With r2SCAN's bands fitted to HSE06's (with spin-orbit coupling), we obtain for tetragonal Be2 Ge1 P4 Si1 (space group I-4) a band gap used in the calculation (HSE06 with spin-orbit coupling) of 1.55 eV.

Calculations on rhombohedral Ag3 P2 Rb3 (space group R-3m) with r2SCAN's bands fitted to HSE06's (with spin-orbit coupling) yield a band gap used in the calculation (HSE06 with spin-orbit coupling) of 1.97 eV.

With r2SCAN's bands fitted to HSE06's (with spin-orbit coupling), we obtain for orthorhombic Al1 La3 Te6 (space group Cmc2_1) a band gap used in the calculation (HSE06 with spin-orbit coupling) of 1.57 eV.

Calculations on orthorhombic barium metavanadate (BaV2O6) (space group Pbcn) with r2SCAN's bands fitted to HSE06's (with spin-orbit coupling) yield a band gap used in the calculation (HSE06 with spin-orbit coupling) of 3.47 eV.